Simulation summary

Compound  Symmetry  Case  Functional  Result
SiNCl  Pca21  -  r2SCAN+D4  formation energy ΔE_cp relative to the most competing phases -10 meV per atom
AuI  I41/amd, no. 141  -  r2SCAN+rVV10  m_h* along the heaviest direction 0.79 mₑ; VB1–VB2 splitting at the VBM 0.00 eV; closest approach in energy of the next band to the lowest conduction band in the vicinity of the CBM 0.61 eV; closest approach in energy of the top valence band to the next lower band around the VBM 0.00 eV; maximum electron or hole effective mass over all directions 0.79 mₑ; larger of the electron and hole density-of-states effective masses 1.23 mₑ
WBrCl2  C2/m, no. 12  -  r2SCAN+U+rVV10  mass density 5.40 g cm⁻³; formation energy ΔE_cp relative to the most competing phases -6 meV per atom
ScAg2Al  Fm-3m, no. 225  -  GGA-PBEsol  formation enthalpy -0.4 eV/atom
Rb2Sn2O3  R-3m  -  vdW-DF-cx  mass density 4.72 g cm⁻³; formation energy ΔE_cp relative to the most competing phases -51 meV per atom
Pd5InAs  P4/mmm, no. 123  -  r²SCAN  mass density 10.60 g cm⁻³; formation energy ΔE_cp relative to the most competing phases -46 meV per atom; atomisation energy per atom 4.21 eV/atom; D(E_F) 0.15 per eV per atom
AlHfCN  R3m, no. 160  -  GGA-PBE  N(E) within ~0.2 eV of E_F 0.035 states/eV per atom
LiLaSb  I4/mmm, no. 139  -  r²SCAN  maximum local magnetic moment 0.21 μB; magnetization 0.11 T; unsigned degree of spin polarisation at E_F 43 %; lowest energy among non-FM spin configurations, referenced to FM 30 meV per magnetic atom
NbAl3  Pm-3m  -  r²SCAN  volume 16 A^3/atom
AcNiGe2(061)  Cmcm, no. 63  spin polarization neglected  r²SCAN  γ_surf 0.8 J/m2
BaLa2Au3Ge3  P-6m2, no. 187  -  GGA-PBE  formation enthalpy -0.8 eV/atom
RbIn4Br5  P4, no. 75  -  r2SCAN+rVV10  total magnetic moment per atom 0.0 μB per atom
Cu3Tl2Ga10  I4/mmm, no. 139  -  r²SCAN  logarithmic average phonon frequency ω_log in r2SCAN 8.4 meV; London magnetic penetration depth of the defect-free crystal from r2SCAN 37 nm; r2SCAN superconducting coherence length in the clean limit 316 nm; relative spread of the superconducting gap Δ_k across the Fermi surface in r2SCAN 45 %; r2SCAN-calculated λ × mean-squared phonon energy 110 meV²
SrPb2F6  I4/mmm, no. 139  -  r²SCAN  volume 17 A^3/atom
Ga3AlP4  Pmm2, no. 25  -  PBE+D3(BJ)  direction-averaged hole mass m_h (harmonic mean) 0.245 mₑ
AgBaTeF  P4/nmm, no. 129  -  r2SCAN+rVV10  mass density 6.65 g cm⁻³; formation energy ΔE_cp relative to the most competing phases -57 meV per atom; atomisation energy per atom 4.41 eV/atom